Simulation summary

Crystal	Symmetry	Functional	Calculated minimum direct band gap [eV]	Calculated Eg^SOC [eV]
LaCl2F	C2/c	DFT-HSE06	6.52	6.45
C8H6F3N5O2	P-1	DFT-HSE06	4.57	4.33